Calculated properties

According to r2SCAN meta-GGA, Rb3CuI2 (Immm, no. 71) has a unit-cell volume of 586.1 Å³, a number of formula units Z of 2 and a volume per atom of 48.84 Å³.
According to PET-OMAD-S (machine-learned potential), NbP (P21/m) has a cell volume of 59.67 Å³ and a number of atoms in the cell of 4.
At the r2SCAN meta-GGA level, Ca6Mg2O (Fm-3m, no. 225) shows a unit cell volume of 1074 Å³ and a number of formula units Z of 4.
According to PET-OMAD-S (machine-learned potential), Sr4Pd4Sb3As (Imm2) has a conventional cell volume of 617.7 Å³ and a number of formula units Z of 2.
At the HSE06 hybrid DFT level, Ba4LiAg3P4 (Imm2, no. 44) shows a unit cell volume (24 atoms) of 623.5 Å³.
According to r2SCAN meta-GGA, Ca2Pt4Zn3In (P-4m2, no. 115) has a unit cell volume of 192.1 Å³ and a number of atoms in the cell of 10.
At the r2SCAN meta-GGA level, Hf3B3C (Cmcm, no. 63) shows a unit cell volume (Z = 4) of 323.7 Å³.
According to optB88-vdW, monoclinic strontium chromate has a volume of the conventional unit cell (24 atoms) of 346.1 Å³.
At the GGA-PBE level, 10H-zinc(II) sulfide (P6_3mc, no. 186) shows a cell volume of 403.4 Å³, a number of atoms in the cell of 20 and a volume per atom of 20.17 Å³.
At the r2SCAN meta-GGA level, BaNi3As2 (C2/m) shows a cell volume V (Z = 4) of 431.3 Å³ and a volume per atom of 17.97 Å³.
At the MEAM (force field) level, Ag8Cu (R-3, no. 148) shows a cell volume (hexagonal axes, Z = 3) of 439.5 Å³.
At the rev-vdW-DF2 level, Au2SiO3 (P21/m) shows a unit cell volume of 173.9 Å³ and a number of atoms in the cell of 12.